First-principles data

compound & space group & theory & result \\
\hline
orthorhombic LaBaON & Pca2$_{1}$ & r²SCAN & E$_{hull}$ 52 meV atom⁻¹; cohesive energy of the solid 5.49 eV atom⁻¹; mass per unit volume 5.43 g/cm³ \\
monoclinic USr$_{2}$K$_{3}$Te$_{6}$ & C2/m & r2SCAN+rVV10 & E$_{hull}$ 0.0 meV atom⁻¹; cohesive energy of the solid 3.77 eV atom⁻¹; mass per unit volume 4.74 g/cm³; ΔH$_{f}$ (incl. SOC) -1.471 eV atom⁻¹ \\